Simulation summary

FeRh4Ir4 (I4/mmm) by DFT (r2SCAN) (remark: metallic, and in good metals electrons carry most of the heat) -> Pugh's ductility index (B/G) 1.77, speed of sound (longitudinal) 5.67 km s⁻¹, v_t 3.22 km s⁻¹, average speed of sound 3.58 km s⁻¹, Debye temperature T_D 444 K, κ_ph,min 1.2 W/(m·K)
tetragonal Mo5Si3(110)/trigonal BaMg2Sb2(0001) interface by r2SCAN+rVV10 with HSE06 band edges (remark: this method failed a lab check: a barrier's change between two metals on one substrate) -> Schottky barrier height for electrons 0.512 eV, Schottky barrier height for holes 0.654 eV
AlVO4 (F-43m) by hybrid DFT (HSE06) -> formation energy from the elements -2.8 eV/atom
trigonal IrGe4(0001)/antifluorite K2S(111) interface by r2SCAN+rVV10 (remark: this method failed a lab check: work of separation) -> interface separation energy 0.52 J m-2
non-crystalline In19Te81 by r2SCAN+rVV10 (remark: a learned potential made the glass; this method failed its lab check; its conductivities tend to be low) -> AF thermal conductivity at 600 K 0.136 W/(m·K)
stannite Cu2ZnSiTe4, (001) slab by r2SCAN+rVV10 (remark: may be polar) -> surface energy 1.1 J m-2
Rb2MnTe2 (Ibam) by hybrid DFT (HSE06) -> electronic dielectric constant 4.14, refractive index n 2.03, optical anisotropy Δn 0.178, electronic zero-frequency reflectivity R(0) 0.116, high-frequency polarizability α_∞ 23.6 Å³ per formula unit
Ba2SrI6 (P-62m) by r2SCAN+D3(BJ) -> harmonic average of the effective mass of holes over crystal directions 0.955 m₀
amorphous Si78La22 oxynitride with 47% N by r2SCAN+rVV10 (remark: a learned potential made the glass) -> material density 3.760 g/cc, modulus of elasticity in tension 118.654 GPa, cation coordination number (mean) 4.625, bond length (mean) 1.979 angstrom, formation energy E_f -2.215 eV/atom
NaBiSn2S4 (Fmm2), tin-119 Mössbauer spectra by DFT (r2SCAN) -> Sn isomer shift relative to CaSnO3 or SnO2 3.76 mm/s, quadrupole splitting ΔE_Q of Sn -0.26 mm/s, electric field gradient (EFG) V_zz at tin nuclei 2.87 ×10²¹ V/m², η_Q(Sn) 0.68
BAl3N2As2 (Cmm2) by TASK -> mean density of states in a window of roughly ±0.2 eV centred on E_F 0.184 states/eV per atom
glauberite (Na2Ca(SO4)2), conduction-band electrons by HSE06 with spin–orbit coupling -> peak thermoelectric power factor per relaxation time at 300 K 3.1 ×10¹⁰ W/(m K² s), peak thermoelectric power factor per relaxation time at 600 K 8.4 ×10¹⁰ W/(m K² s), peak thermoelectric power factor per relaxation time at 900 K 15 ×10¹⁰ W/(m K² s)
Mg2Cd2Zn2Te5Se (Pm) by DFT (r2SCAN) -> harmonic average of the effective mass of holes over crystal directions 0.322 m₀, maximum zone-centre phonon frequency ω_max of the modelled cell 279.3 1/cm, mixing energy relative to MgCdZnTe3 and MgCdZnSe3 in the R3m structure -9.770 meV per atom
BaTa6O16 (Cm) by DFT (r2SCAN) -> D_calc 8.12 g/cc, cohesive energy (E_coh) 7.30 eV/atom
Rb2CaEuBi2 (P-4m2) by r2SCAN+U -> T_MFA 33 K
KRb3Sr4Bi4 (I4mm) by PBEsol+D3(BJ) (remark: doubtful: it includes the strain energy of another functional's geometry) -> mixing energy relative to RbSrBi and KSrBi in the P4/nmm structure 0.650 meV per atom
In4CrCl7 (C2/m) by hybrid DFT (HSE06) -> calculated VBM–CBM gap 0.0 eV
TiNbC2 (R-3m) by isotropic Eliashberg theory in r2SCAN -> superconducting T_c within the isotropic approximation to Eliashberg theory 5.0 K
Ba4Ag3Sn (Pmm2) by DFT (r2SCAN) -> reflectance dip wavelength 440 nm, reflectance at the dip 36 %
La4Cu2In5 (P2/m) by DFT (r2SCAN) -> DOS(E_F) 0.82 per eV per atom
orthorhombic Pt3Si by DFT (r2SCAN) -> calculated VBM–CBM gap 0.0 eV
Hf6NiP2 (P-62m) by DFT (r2SCAN) -> imaginary part of the interband dielectric function at 3 eV 16, imaginary part of the interband dielectric function at 5 eV 11
Y6Al2CO (Fm-3m) by DFT (r2SCAN) -> plasma frequency 3.12 eV, root-mean-square Fermi velocity 4.49 ×10⁵ m/s, resistivity–mean free path product (ρλ) 22.8 ×10⁻¹⁶ Ω m²
SrMg3SiN4 (I41/a), neutral N vacancy (V_N), 16f site at (0.08, 0.07, 0.69), N-rich conditions by DFT (r2SCAN) -> formation energy 4.4 eV